AlCo2Mn2Ti2Ge (P-4m2, no. 115), cell parameters taken from Ti2Mn2Ir2AlGe by r2SCAN (remark: doubtful) → theoretical band-gap energy 0.00 eV
orthorhombic SiSe2 (Ibam, no. 72), bromine incorporated on the selenium sublattice (Br_Se) by r²SCAN+rVV10 with HSE06 band edges → ZPL position for hole capture by a center of charge 0 1.47 eV, Franck–Condon shift for hole capture at charge 0 0.94 eV, mean energy of the phonons coupled to hole capture by a centre of charge 0 18 meV, lower-bound estimate of the Huang–Rhys parameter S for hole trapping in charge state 0 52.2, classical hole capture barrier (q = 0) 0.07 eV